Computed values

## La₂O₁₀Te₂W (space group No. 15)
DFT-r2SCAN results
bulk over shear modulus: 2.15
longitudinal sound speed: 4.57 km/s
transverse sound speed: 2.45 km/s
mean sound speed: 2.74 km/s
Debye temperature: 332 K
minimum lattice thermal conductivity: 0.88 W/(m K)

## Ac2(CN2)Se2 (space group C2/m)
r2SCAN shifted to the HSE06 gap results
refractive index at 589 nm (along b): 2.21
refractive index at 589 nm (at 21° from c): 2.29
refractive index at 589 nm (at 14° from a): 2.54

## Ba2MnV2O8(OH) (space group P21/m), (10-1) surface, ending in 2 O (out of BaO2) over Ba (out of BaO2) and 2 V, from the bulk band edges
r2SCAN+U results
surface electron affinity: 4.22 eV

## B₆Sr (space group No. 221)
RPBE results
energy of formation: -0.45 eV per atom
measured: formation enthalpy = -50.4 kcal/mol, or -0.312 eV/atom (298 K)

## C26H38N6S2 (space group P-1)
r2SCAN+rVV10 shifted to the HSE06 gap results
refractive index at long wavelengths: 1.74
electronic permittivity: 3.03
refractive index at 589 nm: 1.78
birefringence at long wavelengths: 0.189
birefringence at 589 nm: 0.212
Abbe number: 30

## As₃Cd₂PSn₂(201) (space group No. 5)
r2SCAN+rVV10 results
surface energy: 0.75 J/m²

## trigonal Sc₂C(0001) deposited on tetragonal Ti₂N(111)
r2SCAN+rVV10 results
work of separation: 3.25 J/m²
shortest distance across: 2.24 Å
contact potential: 0.240 eV

## CaF2 (space group Fm-3m), vacancy of F next to a vacancy of F
PBE0 results
binding energy (positive if they attract) (v_F(+1) + v_F(+1) → v_F–v_F(+2)): -0.88 eV
binding energy (positive if they attract) (v_F(0) + v_F(+1) → v_F–v_F(+1)): 0.25 eV
binding energy (positive if they attract) (v_F(0) + v_F(0) → v_F–v_F(0)): 0.41 eV
binding energy (positive if they attract) (v_F(-1) + v_F(0) → v_F–v_F(-1)): 0.44 eV

## BaS₄SiSn (space group No. 11)
r2SCAN+rVV10 results
field gradient Vzz (Si): 1.06 ×10²¹ V/m²
field gradient's asymmetry (Si): 0.11

## Ag₂Nb₄O₁₉Se₄ (space group No. 2)
DFT-r2SCAN results
electrons per atom (filled shells, Ag 4d): 9.9
band centre from the valence band top (filled shells, Ag 4d): -1.19 eV
electrons per atom (filled shells, Nb 4d): 2.5
band centre from the valence band top (filled shells, Nb 4d): -4.56 eV
electrons per atom (filled shells, Se 4p): 2.1
band centre from the valence band top (filled shells, Se 4p): -5.73 eV

## CaNiP₂ (space group No. 119)
DFT-r2SCAN results
quadrupole coupling size (Ni): 2.69 MHz
highest NQR line (Ni): 1.34 MHz
field gradient Vzz (P): 5.61 ×10²¹ V/m²
field gradient's asymmetry (P): 0.06

## Al₃In₂P₄Sb (space group No. 44)
DFT-PBEsol results
remark: without LO-TO splitting
top optical phonon: 431 cm⁻¹

## 3C-CSi (space group No. 216), vacancy–N complex (v(Si)–N(C))
DFT-HSE06 results
remark: v_Si(+1) can rearrange into a lower defect; v_Si can rearrange into a lower defect
binding energy (positive if they attract) (Fermi level at the valence band's top): 0.40 eV

## BrI₂Lu (space group No. 11), -0.75% biaxial strain in the (010) plane
rVV10 results
volume: 35.8 Å³ per atom

## BiInPd₂Zr₂ (space group No. 122), holes
HSE06 + SOC results
highest power factor over relaxation time (300 K): 10 ×10¹⁰ W/(m K² s)
highest power factor over relaxation time (600 K): 29 ×10¹⁰ W/(m K² s)
highest power factor over relaxation time (900 K): 45 ×10¹⁰ W/(m K² s)

## TiCu6Zn5 (space group Cmmm)
DFT-r2SCAN results
energy of formation: -0.10 eV per atom

## CaAu2GeSe2S2 (space group C2)
r2SCAN+rVV10 shifted to the HSE06 gap results
refractive index at 589 nm (along b): 2.76
refractive index at 589 nm (nearly perpendicular to the bc plane): 2.85
refractive index at 589 nm (at 8° from c): 2.94

## HfNiTi₄ (space group No. 123)
DFT-r2SCAN results
mean Bader basin volume (Hf): 23.4 Å³
mean Bader basin volume (Ti): 14.4 Å³
mean Bader basin volume (Ni): 17.9 Å³

## Cs₂O₆PdTe(11-20) (space group No. 164), 9.6 Å film
DFT-PBEsol results
surface electron affinity: 4.41 eV

## GaGe₃La₂ (space group No. 25)
DFT-r2SCAN results
nearest neighbours (Ga–Ge): 2.48 Å
nearest neighbours (Ge–Ge): 2.53 Å
nearest neighbours (La–Ge): 3.27 Å

## CrMn₃Nb₂ (space group No. 166)
DFT-r2SCAN results
elastic constant (C11): 293 GPa
elastic constant (C12): 47.9 GPa
elastic constant (C13): 63.6 GPa
elastic constant (C33): 249 GPa
elastic constant (C44): 91.6 GPa
elastic constant (C14): 6.0 GPa

## Ca₄O₅Sr (space group No. 87)
SOGGA results
remark: doubtful: it includes the strain energy of another functional's geometry
energy of formation: -2.91 eV per atom

## InO₉Ta₃ (space group No. 11)
GW (G0W0 from r2SCAN) results
calculated least direct gap: 4.77 eV
quasiparticle weight at valence top: 0.75
quasiparticle weight at conduction bottom: 0.81
calculated band gap with spin-orbit coupling: 4.68 eV
calculated least direct gap with spin-orbit coupling: 4.75 eV

## cubic K₂S(111) deposited on tetragonal Ba₂PbO₄(001)
r2SCAN+rVV10 results
work of separation: 0.49 J/m²
shortest distance across: 2.52 Å
interface dipole: -0.82 eV